We ran r2SCAN on trigonal Ba$_{24}$Pt$_3$HfTi$_{20}$O$_{72}$ (P3m1, no. 156) and found that its unit cell volume (120 atoms) is 1609 Å³. We ran r2SCAN on rhombohedral lanthanum lutetium nitride (LaLuN$_2$) (R$\bar{3}$m, no. 166) and found that its unit cell volume (hexagonal axes, Z = 3) is 189.8 Å³. We ran AM05 on monoclinic ordered Cs$_{0.5}$Rb$_{0.5}$BiS$_2$ (C2, no. 5) and found that its unit cell volume (16 atoms) is 568.7 Å³. We ran r2SCAN on monoclinic CuMn$_3$(PO$_4$)$_4$ (Pm, no. 6) and found that its unit cell volume is 265.0 Å³ and its number of formula units Z is 1. When Ti2Ag5 (I4/mmm) is calculated with EAM (force field), the unit cell volume is 244.2 Å³ and the number of formula units Z is 2. We ran r2SCAN on La3Ni3Sn (P63/m) and found that its unit cell volume (Z = 2) is 343.4 Å³. When tetragonal yttrium zirconium germanide (Y$_2$ZrGe$_2$) (P4/mbm, no. 127) is calculated with r2SCAN, the unit cell volume is 229.7 Å³, the number of atoms in the cell is 10 and the volume per atom is 22.97 Å³. When monoclinic LuInO$_2$F$_2$ (Pc, no. 7) is calculated with r2SCAN+D4, the unit cell volume is 155.0 Å³, the number of formula units Z is 2 and the volume per atom is 12.91 Å³. We ran PET-MAD-S 1.6 (machine-learned potential) on orthorhombic AlAgCu intermetallic (Imma, no. 74) and found that its unit cell volume (12 atoms) is 186.2 Å³. We ran r2SCAN on hexagonal SrNi$_2$Pd$_3$ intermetallic (P6/mmm, no. 191) and found that its unit cell volume (Z = 1) is 102.2 Å³. We ran GFN1-xTB (tight binding) on trigonal NbSi$_3$C$_2$Ge$_2$ (P3m1, no. 156) and found that its unit cell volume (8 atoms) is 122.3 Å³. We ran PBE+D3(BJ) on 2H-lanthanum dibromide and found that its unit cell volume is 196.9 Å³ and its number of atoms in the cell is 6. We ran PBEsol on zinc-blende ZnPo and found that its unit cell volume (8 atoms) is 247.9 Å³. We ran r2SCAN on trigonal cadmium metaniobate (P$\bar{3}$1m, no. 162) and found that its unit cell volume is 114.8 Å³, its number of atoms in the cell is 9 and its volume per atom is 12.76 Å³. We ran r2SCAN+rVV10 on triclinic silver mercury tin selenide (Ag$_4$Hg$_3$Sn$_2$Se$_9$) (P1, no. 1) and found that its unit cell volume is 484.7 Å³ and its number of formula units Z is 1. We ran PET-OMAD-S (machine-learned potential) on monoclinic cesium lanthanum telluride (CsLaTe$_2$) (C2/m, no. 12) and found that its unit cell volume (8 atoms) is 333.6 Å³. We ran r2SCAN on cubic tungsten trioxide (Im$\bar{3}$, no. 204) and found that its unit cell volume is 417.9 Å³ and its number of formula units Z is 8. We ran r2SCAN on Mo3Cr3Si2 (R32) and found that its unit cell volume (hexagonal axes, Z = 3) is 311.9 Å³ and its volume per atom is 12.99 Å³. When hexagonal vanadium cobalt silicide (V$_2$Co$_3$Si) (P6$_3$/mmc, no. 194) is calculated with r2SCAN, the unit cell volume (12 atoms) is 139.1 Å³. We ran SevenNet-l3i5 (machine-learned potential) on trigonal LuZrSbO$_6$ (P312, no. 149) and found that its unit cell volume (9 atoms) is 119.0 Å³. When monoclinic Cd$_2$Zn$_2$PSe$_2$Br (Pc, no. 7) is calculated with r2SCAN+rVV10, the unit cell volume is 408.0 Å³, the number of atoms in the cell is 16 and the volume per atom is 25.50 Å³. We ran PBEsol on orthorhombic GdTiO$_3$ (remark: doubtful) and found that its unit cell volume (Z = 4) is 229.3 Å³ and its volume per atom is 11.47 Å³. We ran r2SCAN on tetragonal cesium thallium fluoride (Cs$_3$TlF$_6$) (I4/mmm, no. 139) and found that its unit cell volume is 488.6 Å³ and its number of atoms in the cell is 20. When Rb2PbO3 (Cmc21) is calculated with PBE, the unit cell volume is 513.0 Å³ and the number of atoms in the cell is 24. We ran PBEsol on monoclinic potassium barium lead telluride (K$_2$BaPb$_2$Te$_4$) (C2/m, no. 12) and found that its unit cell volume (18 atoms) is 687.1 Å³. When trigonal CsGaPH (P3m1, no. 156) is calculated with PBEsol, the unit cell volume (4 atoms) is 89.19 Å³ and the volume per atom is 22.30 Å³. We ran r2SCAN on cubic bismuth nickel oxide (BiNi$_2$O$_4$) (Fd$\bar{3}$m, no. 227) and found that its unit cell volume (56 atoms) is 668.6 Å³. We ran SCAN on rock-salt CaO (Fm-3m) and found that its unit cell volume (Z = 4) is 110.7 Å³. We ran r2SCAN-L on rhombohedral cesium thallium barium bromide (CsTlBa$_2$Br$_6$) (R3, no. 146) and found that its unit cell volume (hexagonal axes, 30 atoms) is 1340 Å³. When orthorhombic KLiWO$_4$·H$_2$O (Pbca, no. 61) is calculated with r2SCAN, the unit cell volume (80 atoms) is 1050 Å³. When Hf2TiC3 (P-3m1) is calculated with PBEsol, the unit cell volume (6 atoms) is 68.79 Å³. We ran r2SCANh on rhombohedral cadmium chloride (R$\bar{3}$m, no. 166) and found that its unit cell volume (hexagonal axes, Z = 3) is 237.0 Å³ and its volume per atom is 26.33 Å³.